DFT results

DFT (r2SCAN) predicts that Al4NAs3 [Amm2] (+3% biaxial strain in the (010) plane, other dimensions held) has a frequency of the lowest Γ-point optical mode (negative values denote imaginary frequencies) of -165.6 cm^-1. PET-OMat-S (machine-learned potential) predicts that FeNi₇B₄ [Cmm2, no. 35] has an average volume per atom of 9 A^3/atom. DFT (r2SCAN) predicts that Ag2AuIn [I-4m2] has an average volume per atom of 18 A^3/atom. DFT (r2SCAN) predicts that MgSiP2 [Pna21] has an energy of the nonpolar reference structure relative to the polar phase of 234 meV/atom. hybrid DFT (HSE06) predicts that CdSnBr₆ [R3̄, no. 148] has a theoretical bandgap of 2.0 eV. r2SCAN+rVV10 gives amorphous tantalum titanium oxide (Ta₀.₉Ti₀.₁O₂.₄₅) (remark: a learned potential made the glass; this method failed its lab check; its conductivities tend to be low) a harmonic (Allen-Feldman) thermal conductivity at 600 K of 0.796 W/(m K). r2SCAN+SOC gives holes in Ca3La4O9 [R3] a S at carrier concentration 1e+18 cm⁻³ and T = 300 K of 695 μV/K, a S at carrier concentration 1e+19 cm⁻³ and T = 300 K of 497 μV/K, a S at carrier concentration 1e+20 cm⁻³ and T = 300 K of 302 μV/K and a S at carrier concentration 1e+21 cm⁻³ and T = 300 K of 124 μV/K. r2SCAN+rVV10 gives CsZnP [Cmce, no. 64] an average volume per atom of 30 A^3/atom. DFT (r2SCAN) predicts that Yb₂Ru₂O₇ [Fd3̄m, no. 227] (at a temperature of 600 K) has a 3rd-order/2nd-order force ratio in percent for thermal displacements with classical statistics of 21, a Γ_4ph as a percentage of Γ_total for heat-carrying phonons of 11 and a 100 × κ_C/(κ_P + κ_C) of 22. DFT (r2SCAN) gives BaCu₂SiS₄ [I222, no. 23] an E_form of -1.1 eV atom⁻¹. r2SCAN+SOC gives electron transport in Ba₃Sr₃As₄P₂ [P6̄2m, no. 189] (remark: The undoped crystal's own electrons and holes change the coefficient by 10 μV/K or more up to 10¹⁸ per cm³ at 600 K and up to 10¹⁹ at 900 K, and the second set's often at heavier doping and lower temperature too. Those values hang on the gap, and on giving electrons and holes the same relaxation time. r2SCAN usually makes a gap too narrow. HSE06 gives these bands a gap of 0.87 eV) a S at carrier concentration 1e+18 cm⁻³ and T = 300 K of -416 μV/K, a S at carrier concentration 1e+19 cm⁻³ and T = 300 K of -226 μV/K, a S at carrier concentration 1e+20 cm⁻³ and T = 300 K of -85 μV/K and a S at carrier concentration 1e+21 cm⁻³ and T = 300 K of -36 μV/K. DFT (PBEsol) predicts that Cd3MgSeTe3 [R3m] has a theoretical bandgap of 0.4 eV.